Calculated properties

Compound  Symmetry  Method  Result
Y2Ir2Si  C2/c  DFT (r2SCAN)  unit cell volume 394.4 Å³; number of formula units Z 4
F3OV  Pc  r²SCAN+rVV10  cell volume V 122.2 Å³; number of formula units Z 2; volume per atom 12.22 Å³
Al3P4Tl  P3m1  WC  unit cell volume 175.5 Å³; number of atoms in the cell 8; volume per atom 21.93 Å³
MgVPO2F8  Cm  HSE06+D3(BJ)  volume of the conventional unit cell (26 atoms) 355.5 Å³